* a-BO1.09N0.27/Ge stack: DFT-r2SCAN (remark: a learned potential made the glass; this method failed its lab check) density ρ of the insulating film 1.680 g/cm^3, insulator's high-frequency relative permittivity ε∞ 2.234
* amorphous Si0.8Ta0.2O1.28N0.55 on GaN: DFT-r2SCAN (remark: a learned potential made the glass) density ρ of the insulating film 3.56 g/cm^3, insulator's high-frequency relative permittivity ε∞ 2.97
* a-Hf0.7B0.3O1.85/4H-SiC stack: DFT-r2SCAN (remark: a learned potential made the glass) density ρ of the insulating film 7.058 g/cm^3, insulator's high-frequency relative permittivity ε∞ 3.530
* amorphous Ba0.6Si0.4O1.2N0.13 on GaSb: DFT-r2SCAN (remark: a learned potential made the glass; this method failed its lab check) density ρ of the insulating film 4.476 g/cm^3, insulator's high-frequency relative permittivity ε∞ 3.042
* amorphous Zr0.9Hf0.1O2 on SiGe: DFT-r2SCAN (remark: a learned potential made the glass; this method failed its lab check) density ρ of the insulating film 5.627 g/cm^3, insulator's high-frequency relative permittivity ε∞ 4.476